Simulation summary

r2SCAN+rVV10 run on Cmcm BaPdS2(010) on P-3m1 Hf2N2S(01-11) finished: work of separation = 0.593 J/m², shortest distance across = 2.61 Å, interface dipole = -1.15 eV
r2SCAN+rVV10 run on ReH2Br6 in P21/c finished: distance to the next valence band of its spin = 0.00 eV
PBEsol run on Ni4Cu4Zn in I4/mmm, (001) surface, 7.1 Å film finished: surface energy = 2.18 J/m²
r2SCAN+U run on weberite-type Na2NiInF7 in Pnma finished: rms displacement along one axis at 0 K (Na) = 0.071 Å, rms displacement along one axis at 0 K (Ni) = 0.040 Å, rms displacement along one axis at 0 K (In) = 0.035 Å, rms displacement along one axis at 0 K (F) = 0.065 Å
r2SCAN with HSE06's shift run on amorphous Zr0.36Hf0.34La0.3O1.85 (remark: a learned potential made the glass) finished: calculated Tauc gap = 5.250 eV, refractive index at 633 nm = 2.101
r²SCAN run on Ir2Si deposited on silicon(100), with S segregated at the interface finished: interface energy = -0.06 J/m²
r2SCAN+U run on NbVO4 in P21/c finished: distance to the next valence band of its spin = 0.00 eV
HSE06 run on SiS2 in Pna21 finished: calculated least direct gap = 4.31 eV, calculated band gap with spin-orbit coupling = 4.17 eV